Calculated properties

crystal & space group & system & functional & result & experiment \\
\hline
B4SbP3 & P-43m & - & PET-OMAD-S (machine-learned potential) & bulk modulus B 141 GPa & - \\
spinel MgIn2S4 & - & - & PBE & D_calc 3.93 g/cm^3; cohesion energy 3.45 eV atom⁻¹ & density 4.132 g/cm³ (spinel, X-ray density) \\
tantalum manganese cobalt germanide TaMn4Co10Ge5 & I4/m & - & r2SCAN & D_calc 9.48 g/cm^3; decomposition energy (negative if stable) 12 meV per atom; cohesion energy 4.65 eV atom⁻¹; DOS at the Fermi level 0.24 per eV per atom & - \\
delafossite AgCrO2 & R-3m & - & spin-polarised G0W0 from HSE06 & HSE06+G0W0 offset of the lowest empty d level above the conduction band minimum 0.25 eV & - \\
magnesium tin oxide MgSnO3 & C2/m & - & r2SCANh & computed band gap Eg 3.36 eV & MgSnO3 (phase not stated): optical gap 3.38 eV (film, direct allowed, spray-deposited from 1:1 Mg:Sn solution, annealed at 500 C, Tauc plot) \\
Ce3PaSc2 intermetallic & I4_1/amd & - & r2SCAN & shear modulus μ 25.2 GPa; E-modulus 63 GPa & - \\
V3Ir intermetallic & Pm-3n & using the Ti3Ir cell parameters & LDA & electronic density of states near the Fermi level (within about 0.2 eV) 0.806 states/eV per atom & - \\
CuIr intermetallic & P4/mmm & - & vdW-DF-cx & V/N 13.1 Å³ per atom & - \\
cadmium zinc telluride CdZnTe2 & Cm & ε_biax = -3% in the (001) plane & optB88-vdW & directionally averaged hole effective mass (harmonic mean) 0.206 m0 & - \\
osmium oxide OsO2 & P2_1/c & - & r2SCAN & D_calc 11.70 g/cm^3; decomposition energy (negative if stable) 15 meV per atom; cohesion energy 5.63 eV atom⁻¹; DOS at the Fermi level 0.38 per eV per atom & OsO2 (P42/mnm): cohesive energy 5.47 eV per atom (heats of formation); OsO2 (tetragonal, P42/mnm): density 11.4 g/cm³ (298 K) \\
titanium tungsten germanide TiW3Ge8 & Pm & - & PW91 & computed band gap Eg 0.00 eV & - \\
Si2O3F2 & Fdd2 & - & HSE06 & computed Eg^dir 7.88 eV & - \\
gold zinc arsenide AuZnAs & F-43m & - & AM05 & V/N 19.0 Å³ per atom & - \\
La2Rh3 intermetallic & Cmce & - & r2SCAN & D_calc 9.16 g/cm^3; decomposition energy (negative if stable) 79 meV per atom; cohesion energy 5.52 eV atom⁻¹; DOS at the Fermi level 0.90 per eV per atom & - \\
strontium titanium fluoride SrTiF6 & R-3 & - & r2SCAN & computed Eg^dir 5.57 eV & - \\
perovskite KZnF3 & - & - & PBEsol & Voigt-Reuss-Hill Poisson ratio ν_VRH 0.302; longitudinal sound velocity vl (polycrystalline) 5.676 km s⁻¹; polycrystalline transverse sound velocity 3.021 km s⁻¹; Debye temperature from elastic wave velocities 423.5 K & Poisson's ratio 0.289 (cubic perovskite, 295 K, Hill average of measured single-crystal elastic constants, ultrasonic pulse), longitudinal speed of sound 5.733 km/s (perovskite, 295 K, Hill average of measured single-crystal constants, ultrasonic pulse), transverse speed of sound 3.121 km/s (cubic perovskite, 295 K, isotropic Hill average of measured single-crystal elastic constants, ultrasonic pulse), Debye temperature 437.3 K (cubic perovskite, 295 K, from elastic constants, from Hill-average sound velocities, ultrasonic pulse) \\